Simulation summary

DFT (r2SCAN) predicts that Li₂Nb₃O₃ (P2/m, No. 10) has a magnetic moment of 0.00 μB per formula unit.
DFT (r2SCAN) predicts that Nb₄SiS₄ (I4/mcm, No. 140) has a total magnetic moment of 0.00 μB per formula unit.
DFT-PBEsol gives FeBiAsS (P4/nmm, No. 129) (remark: another spin order may be lower) a total spin moment of 2.04 μB per formula unit.
DFT (r2SCAN) gives La₆NiRu₂ (C2/m, No. 12) a net magnetic moment of 0.75 μB/formula unit.